Calculated properties

## Al₄Y₄O₁₁ (P1, triclinic)
G0W0@r2SCAN results
calculated excess of the least direct gap over the band gap by G0W0, before the exciton: 0.21 eV